According to r2SCAN, ZrTa4Mn5 (P4/mmm, No. 123) has a mean ε2 over 800–2500 nm (interband only, no Drude term) of 16.
At the r²SCAN+rVV10 level, the (111) surface of In4SbAs3 (P-43m) (ending in half a plane of In over In) shows an electron work function of 4.7 eV.
At the HSE06 level, SrRuPb2O6 (P21/c, No. 14) shows a net spin moment of 0.2 μB/atom.
At the r2SCAN level, Ca2LaAg2Al7 (R-3m) shows a hyperbolic window width of 0.00 eV and a mean ε2 over 800–2500 nm (interband only, no Drude term) of 38.
At the r²SCAN with HSE06 band edges level, the point defect V_Ga in SrGaAlS4 (P4/nbm, No. 125) (in the growth that favours it most) (remark: further charges may be stable) shows a formation energy at the VBM for charge state -3 of 9.15 eV.
At the r2SCAN level, Si substituting for Al (4-fold site) in Hf2Zr2Al2C5 (Cm) (1 in 6) shows an a-axis length of 5.829 Å, a b-axis lattice constant of 3.366 Å, a unit-cell edge length c of 14.98 Å, an average distance from the dopant site to its 4 nearest neighbors of 1.946 Å and an atomic volume change ΔΩ/Ω0 of -0.807 %.
At the r2SCAN level, La5Pt4AuAl15 (I4mm, No. 107) shows a volume-normalised absorption cross-section of a small spherical particle in water over 400–700 nm of 17 μm²/μm³ and a volume-normalised absorption cross-section of a small spherical particle in water over 700–1350 nm of 5.2 μm²/μm³.
According to r2SCAN, LiNd5S8 (I-4, No. 82) (remark: 4f levels left out) has an E_above_hull of 13 meV atom⁻¹ and a theoretical density of 5.21 g/cm³.